Simulation summary

Calculations on wakefieldite (CeVO4) with DFT-PBE yield a unit cell volume (24 atoms) of 352.3 Å³.

Calculations on Ru1 Ta3 W2 (P4/mmm, No. 123) with SevenNet-l3i5 (machine-learned potential) yield a unit cell volume (6 atoms) of 100.1 Å³.

Calculations on Cl4 Cu2 Zn1 (P-42m, No. 111) with r2SCAN+D3(BJ) yield a unit cell volume of 145.9 Å³, a number of formula units Z of 1 and a volume per atom of 20.84 Å³.

With r2SCAN+U, we obtain for O5 V1 Zn3 (Cmcm, No. 63) a unit cell volume (36 atoms) of 410.4 Å³ and a volume per atom of 11.40 Å³.